ordered Na0.5Li0.5CaHSiO4 in P1 / DFT (PBEsol) / cell volume (16 atoms): 178.9 Å³ / volume per atom: 11.18 Å³